DFT results

Task: estimate the SevenNet-l3i5+D3(BJ) (machine-learned potential) result for Tl4H4Te3Se in P1, no. 1.
Answer: volume of the unit cell 334.6 Å³ and number of formula units Z 1

Q: What does HSE06 give for AuZnGa2 in Cmcm?
A: The volume of the unit cell (Z = 4) is 282.7 Å³.

Q: What does PBE give for CsInMoWO8 in P3m1, no. 156?
A: The volume of the unit cell is 258.8 Å³ and the number of atoms in the cell is 12.

Q: What does PBE0 give for tetragonal thallium monoselenide?
A: The volume of the unit cell is 472.2 Å³ and the number of atoms in the cell is 16.

Task: estimate the r2SCAN result for Li2Mg3NpS6 in C2/m.
Answer: volume of the unit cell (Z = 2) 446.2 Å³

Q: What does PET-OMat-S (machine-learned potential) give for RuFe in Pm-3m?
A: The volume of the unit cell is 25.92 Å³, the number of atoms in the cell is 2 and the volume per atom is 12.96 Å³.

Task: estimate the PBEsol result for InSbS2 in P4/mmm, no. 123.
Answer: volume of the unit cell 90.25 Å³ and number of atoms in the cell 4

Q: What does r2SCANh give for B1 scandium nitride?
A: The volume of the unit cell is 90.72 Å³, the number of formula units Z is 4 and the volume per atom is 11.34 Å³.

Task: estimate the r2SCAN result for K2TaAsO6 in Fm-3m, no. 225.
Answer: volume of the unit cell (Z = 4) 454.8 Å³

Q: What does LDA give for LiS2 in Pa-3, no. 205?
A: The volume of the unit cell is 201.7 Å³, the number of atoms in the cell is 12 and the volume per atom is 16.81 Å³.

Q: What does rSCAN give for lithium thiogallate in I-42d, no. 122?
A: The volume of the unit cell is 321.9 Å³ and the number of formula units Z is 4.

Task: estimate the r2SCAN+rVV10 result for W3MoS14 in P3m1, no. 156.
Answer: volume of the unit cell 359.1 Å³ and number of formula units Z 1